| crystal | symmetry | theory | result |
|---|---|---|---|
| Ga5ZnCo6 | Cmmm | DFT-r2SCAN | orbital-resolved DOS at EF for Co 3d (eV⁻¹ per Co atom) 0.39; orbital-resolved DOS at EF for Zn 3d (eV⁻¹ per Zn atom) 0.014; orbital-resolved DOS at EF for Ga 4s (eV⁻¹ per Ga atom) 0.007; orbital-resolved DOS at EF for Ga 4p (eV⁻¹ per Ga atom) 0.088 |
| CoLaB3O7 | Cmme | r2SCAN+U | one-dimensional r.m.s. amplitude of vibration of lanthanum atoms at 298 K 0.068 angstrom; one-dimensional r.m.s. amplitude of vibration of cobalt atoms at 298 K 0.062 angstrom; one-dimensional r.m.s. amplitude of vibration of boron atoms at 298 K 0.059 angstrom; one-dimensional r.m.s. amplitude of vibration of oxygen atoms at 298 K 0.064 angstrom |